Computed values

We ran DFT-r2SCAN on hexagonal Sn6SiO8 (P63mc) and found that its percent expansion of the a axis for 1% volume expansion is 0.34 and its percent c-axis strain at 1% volumetric strain is 0.31.

We ran DFT-r2SCAN on hexagonal AlCr2TiC2 (P63/mmc) and found that its percent expansion of the a axis for 1% volume expansion is 0.34 and its percent c-axis strain at 1% volumetric strain is 0.33.

We ran DFT-r2SCAN on CrB-type MnB and found that its percent expansion of the a axis for 1% volume expansion is 0.37, its percent change in lattice parameter b per 1% change in volume is 0.36 and its percent c-axis strain at 1% volumetric strain is 0.27.

When hexagonal InCuHo (P-62m) is calculated with DFT-r2SCAN, the percent expansion of the a axis for 1% volume expansion is 0.30 and the percent c-axis strain at 1% volumetric strain is 0.39.